formula & space group & functional & volume of the conventional unit cell (4 atoms) [Å³] & volume per atom [Å³] \\
\hline
AgScSe$_{2}$ & P3m1 & PBEsol & 91.79 & 22.95 \\